DFT results

DFT (r2SCAN) gives MgIn2Ga in Pmm2 a magnetic moment per formula unit of 0.00 μB.